crystal & symmetry & system & functional & remark & result \\
\hline
NaCdInCl6 & P-31c, trigonal & - & r2SCAN+rVV10 & - & mean Bader basin volume (Na) 9.4 Å³; mean Bader basin volume (Cd) 15.7 Å³; mean Bader basin volume (In) 13.5 Å³; mean Bader basin volume (Cl) 31.0 Å³ \\
C2H6Ag2N12 & C2/c, monoclinic & conduction electrons & r2SCAN + SOC & The undoped crystal's own electrons and holes change the coefficient by 10 μV/K or more up to 10¹⁹ per cm³ at 600 K and up to 10²⁰ at 900 K, and the second set's often at heavier doping and lower temperature too. Those values, of which some even have their sign reversed, hang on the gap, and on giving electrons and holes the same relaxation time. r2SCAN usually makes a gap too narrow. HSE06 gives these bands a gap of 1.70 eV; The electrons are so heavy that they may hop rather than move in bands, which the calculation assumes & Seebeck coefficient at 900 K (doping 1e+18 per cm³) 423 μV/K; Seebeck coefficient at 900 K (doping 1e+19 per cm³) 286 μV/K; Seebeck coefficient at 900 K (doping 1e+20 per cm³) -319 μV/K; Seebeck coefficient at 900 K (doping 1e+21 per cm³) -167 μV/K \\
Zr3GaO & Cmcm, orthorhombic & - & DFT (r2SCAN) & - & bulk modulus 153 GPa \\
BaAg2As2 & I4/mmm & - & DFT (r2SCAN) & - & electrons per atom (filled shells, As 4p) 4.2; band centre from the Fermi level (filled shells, As 4p) -3.33 eV \\